At the HSE06 with spin–orbit coupling level, RhSnTe (No. 14) shows a undoped carriers of each sign (300 K) of 6.4e+14 per cm³, a undoped carriers of each sign (600 K) of 3.8e+17 per cm³ and a undoped carriers of each sign (900 K) of 5.2e+18 per cm³.
According to HSE06 with spin–orbit coupling, SrZnSn (No. 194) has a undoped carriers of each sign (300 K) of 8.9e+19 per cm³, a undoped carriers of each sign (600 K) of 1.2e+20 per cm³ and a undoped carriers of each sign (900 K) of 1.7e+20 per cm³.
At the r2SCAN with spin–orbit coupling level, Ag2MgGeSe4 (I-4) (remark: The undoped crystal's own electrons and holes change the coefficient by 10 μV/K or more up to 10¹⁸ per cm³ at 900 K, and the second set's often at heavier doping and lower temperature too. Those values hang on the gap, and on giving electrons and holes the same relaxation time. r2SCAN usually makes a gap too narrow. HSE06 gives these bands a gap of 1.54 eV) shows a undoped carriers of each sign (600 K) of 2e+15 per cm³ and a undoped carriers of each sign (900 K) of 1.1e+17 per cm³.
According to r2SCAN with spin–orbit coupling, InTe (No. 160) (remark: The undoped crystal's own electrons and holes change the coefficient by 10 μV/K or more up to 10¹⁸ per cm³ at 900 K, and the second set's often at heavier doping and lower temperature too. Those values hang on the gap, and on giving electrons and holes the same relaxation time. r2SCAN usually makes a gap too narrow. HSE06 gives these bands a gap of 0.90 eV) has a undoped carriers of each sign (600 K) of 5e+16 per cm³ and a undoped carriers of each sign (900 K) of 8.2e+17 per cm³.
At the HSE06 with spin–orbit coupling level, Ba<sub>2</sub>MgAsP (No. 36) shows a undoped carriers of each sign (900 K) of 1.3e+16 per cm³.
According to r2SCAN with spin–orbit coupling, ZnRh<sub>2</sub>O<sub>4</sub> spinel (remark: The undoped crystal's own electrons and holes change the coefficient by 10 μV/K or more up to 10¹⁸ per cm³ at 900 K, and the second set's often at heavier doping and lower temperature too. Those values hang on the gap, and on giving electrons and holes the same relaxation time. r2SCAN usually makes a gap too narrow. HSE06 gives these bands a gap of 2.92 eV) has a undoped carriers of each sign (900 K) of 2e+17 per cm³.
According to r2SCAN with spin–orbit coupling, L21 Fe<sub>2</sub>VAl (remark: The undoped crystal's own electrons and holes change the coefficient by 10 μV/K or more up to 10¹⁹ per cm³ at 300 K, up to 10²⁰ at 600 K and up to 10²⁰ at 900 K, and the second set's often at heavier doping and lower temperature too. Those values, of which some even have their sign reversed, hang on the gap, and on giving electrons and holes the same relaxation time) has a undoped carriers of each sign (300 K) of 1.8e+18 per cm³, a undoped carriers of each sign (600 K) of 2.3e+19 per cm³ and a undoped carriers of each sign (900 K) of 8e+19 per cm³.
According to r2SCAN with spin–orbit coupling, AlGeP (No. 156) (remark: The undoped crystal's own electrons and holes change the coefficient by 10 μV/K or more up to 10¹⁸ per cm³ at 900 K, and the second set's often at heavier doping and lower temperature too. Those values hang on the gap, and on giving electrons and holes the same relaxation time. r2SCAN usually makes a gap too narrow. HSE06 gives these bands a gap of 1.20 eV) has a undoped carriers of each sign (600 K) of 8.1e+15 per cm³ and a undoped carriers of each sign (900 K) of 3.2e+17 per cm³.
According to r2SCAN with spin–orbit coupling, Y<sub>2</sub>Se<sub>3</sub> (No. 70) has a undoped carriers of each sign (900 K) of 7.3e+15 per cm³.
According to HSE06 with spin–orbit coupling, BaMg<sub>2</sub>P<sub>2</sub> (No. 164) has a undoped carriers of each sign (900 K) of 2.6e+15 per cm³.
According to HSE06 with spin–orbit coupling, HgCd<sub>2</sub>Se<sub>3</sub> (No. 9) has a undoped carriers of each sign (600 K) of 4.2e+15 per cm³ and a undoped carriers of each sign (900 K) of 1.2e+17 per cm³.
At the HSE06 with spin–orbit coupling level, WMo<sub>2</sub>Te<sub>2</sub>Se<sub>4</sub> (No. 156) shows a undoped carriers of each sign (600 K) of 7.3e+16 per cm³ and a undoped carriers of each sign (900 K) of 1.5e+18 per cm³.
According to HSE06 with spin–orbit coupling, BaNiC<sub>2</sub> (No. 38) has a undoped carriers of each sign (600 K) of 8.8e+16 per cm³ and a undoped carriers of each sign (900 K) of 2.2e+18 per cm³.
At the r2SCAN with spin–orbit coupling level, pyrargyrite (Ag<sub>3</sub>SbS<sub>3</sub>) (No. 161) shows a undoped carriers of each sign (600 K) of 1e+15 per cm³ and a undoped carriers of each sign (900 K) of 7.9e+16 per cm³.
According to HSE06 with spin–orbit coupling, BaCuTeF (No. 129) has a undoped carriers of each sign (900 K) of 1.1e+15 per cm³.
At the r2SCAN with spin–orbit coupling level, NaPdPS4 (I4/mcm) (remark: The undoped crystal's own electrons and holes change the coefficient by 10 μV/K or more up to 10¹⁸ per cm³ at 900 K, and the second set's often at heavier doping and lower temperature too. Those values hang on the gap, and on giving electrons and holes the same relaxation time. r2SCAN usually makes a gap too narrow. HSE06 gives these bands a gap of 2.25 eV) shows a undoped carriers of each sign (900 K) of 5.1e+16 per cm³.
According to r2SCAN with spin–orbit coupling, Cu<sub>4</sub>CdZnSn<sub>2</sub>S<sub>8</sub> (No. 111) (remark: The undoped crystal's own electrons and holes change the coefficient by 10 μV/K or more up to 10¹⁹ per cm³ at 600 K and up to 10²⁰ at 900 K, and the second set's often at heavier doping and lower temperature too. Those values, of which some even have their sign reversed, hang on the gap, and on giving electrons and holes the same relaxation time. r2SCAN usually makes a gap too narrow. HSE06 gives these bands a gap of 1.13 eV) has a undoped carriers of each sign (300 K) of 1.9e+16 per cm³, a undoped carriers of each sign (600 K) of 1.2e+18 per cm³ and a undoped carriers of each sign (900 K) of 6.9e+18 per cm³.
At the HSE06 with spin–orbit coupling level, BeCdSn<sub>2</sub>P<sub>4</sub> (No. 82) shows a undoped carriers of each sign (900 K) of 3.7e+15 per cm³.
According to r2SCAN with spin–orbit coupling, Ti<sub>3</sub>O<sub>3</sub>N<sub>2</sub> (No. 63) has a undoped carriers of each sign (900 K) of 1.6e+15 per cm³.
According to HSE06 with spin–orbit coupling, CaZnGe (No. 194) has a undoped carriers of each sign (300 K) of 6e+19 per cm³, a undoped carriers of each sign (600 K) of 9.2e+19 per cm³ and a undoped carriers of each sign (900 K) of 1.4e+20 per cm³.
At the HSE06 with spin–orbit coupling level, Ca2MgSbN (P4/mmm) shows a undoped carriers of each sign (300 K) of 1.6e+18 per cm³, a undoped carriers of each sign (600 K) of 7e+18 per cm³ and a undoped carriers of each sign (900 K) of 1.5e+19 per cm³.
According to r2SCAN with spin–orbit coupling, Nb<sub>3</sub>Sb<sub>2</sub>Te<sub>5</sub> (No. 217) (remark: The undoped crystal's own electrons and holes change the coefficient by 10 μV/K or more up to 10¹⁹ per cm³ at 900 K, and the second set's often at heavier doping and lower temperature too. Those values hang on the gap, and on giving electrons and holes the same relaxation time. r2SCAN usually makes a gap too narrow. HSE06 gives these bands a gap of 1.17 eV) has a undoped carriers of each sign (600 K) of 2.4e+16 per cm³ and a undoped carriers of each sign (900 K) of 1.2e+18 per cm³.
According to r2SCAN with spin–orbit coupling, CuC<sub>2</sub>NH<sub>2</sub>Br (No. 2) (remark: The undoped crystal's own electrons and holes change the coefficient by 10 μV/K or more up to 10¹⁹ per cm³ at 900 K, and the second set's often at heavier doping and lower temperature too. Those values hang on the gap, and on giving electrons and holes the same relaxation time. r2SCAN usually makes a gap too narrow. HSE06 gives these bands a gap of 2.04 eV) has a undoped carriers of each sign (600 K) of 5.3e+16 per cm³ and a undoped carriers of each sign (900 K) of 2.5e+18 per cm³.
At the r2SCAN with spin–orbit coupling level, SrCaMgAsP (No. 36) shows a undoped carriers of each sign (900 K) of 7.5e+15 per cm³.
At the HSE06 with spin–orbit coupling level, InSbSe (No. 8) shows a undoped carriers of each sign (900 K) of 5.7e+15 per cm³.
At the r2SCAN with spin–orbit coupling level, NaTlO<sub>2</sub> (No. 166) (remark: The undoped crystal's own electrons and holes change the coefficient by 10 μV/K or more up to 10¹⁹ per cm³ at 900 K, and the second set's often at heavier doping and lower temperature too. Those values hang on the gap, and on giving electrons and holes the same relaxation time. r2SCAN usually makes a gap too narrow. HSE06 gives these bands a gap of 1.80 eV) shows a undoped carriers of each sign (600 K) of 5e+15 per cm³ and a undoped carriers of each sign (900 K) of 3e+17 per cm³.
According to HSE06 with spin–orbit coupling, MgTiN2 (R-3m) has a undoped carriers of each sign (600 K) of 3.4e+14 per cm³ and a undoped carriers of each sign (900 K) of 4.4e+16 per cm³.
At the r2SCAN with spin–orbit coupling level, Cd2Sn2Sb3As (C2) (remark: The undoped crystal's own electrons and holes change the coefficient by 10 μV/K or more up to 10¹⁹ per cm³ at 300 K, up to 10¹⁹ at 600 K and up to 10²⁰ at 900 K, and the second set's often at heavier doping and lower temperature too. Those values, of which some even have their sign reversed, hang on the gap, and on giving electrons and holes the same relaxation time. r2SCAN usually makes a gap too narrow. HSE06 gives these bands a gap of 0.04 eV) shows a undoped carriers of each sign (300 K) of 6.4e+17 per cm³, a undoped carriers of each sign (600 K) of 2.9e+18 per cm³ and a undoped carriers of each sign (900 K) of 9.6e+18 per cm³.
According to HSE06 with spin–orbit coupling, Ag<sub>2</sub>In<sub>2</sub>Te<sub>3</sub>S (No. 5) has a undoped carriers of each sign (600 K) of 1.2e+15 per cm³ and a undoped carriers of each sign (900 K) of 5.5e+16 per cm³.
At the r2SCAN with spin–orbit coupling level, Ba<sub>3</sub>NF<sub>3</sub> (No. 11) (remark: The undoped crystal's own electrons and holes change the coefficient by 10 μV/K or more up to 10¹⁸ per cm³ at 900 K, and the second set's often at heavier doping and lower temperature too. Those values hang on the gap, and on giving electrons and holes the same relaxation time. r2SCAN usually makes a gap too narrow. HSE06 gives these bands a gap of 2.27 eV) shows a undoped carriers of each sign (900 K) of 2.9e+16 per cm³.
At the HSE06 with spin–orbit coupling level, chalcopyrite BeSiAs<sub>2</sub> (No. 122) shows a undoped carriers of each sign (900 K) of 5e+15 per cm³.
According to r2SCAN with spin–orbit coupling, GeSe (No. 166) (remark: The undoped crystal's own electrons and holes change the coefficient by 10 μV/K or more up to 10¹⁹ per cm³ at 300 K, up to 10²⁰ at 600 K and up to 10²⁰ at 900 K, and the second set's often at heavier doping and lower temperature too. Those values, of which some even have their sign reversed, hang on the gap, and on giving electrons and holes the same relaxation time. r2SCAN usually makes a gap too narrow. HSE06 gives these bands a gap of 0.23 eV) has a undoped carriers of each sign (300 K) of 2.7e+18 per cm³, a undoped carriers of each sign (600 K) of 1.9e+19 per cm³ and a undoped carriers of each sign (900 K) of 4.7e+19 per cm³.